DFT results

ZrNb2 [P-3m1], spin-orbit: if heavy
functional: isotropic Eliashberg theory in r2SCAN
superconducting temperature by isotropic Eliashberg theory in r2SCAN, with any correction for spin-orbit coupling: 15.9 K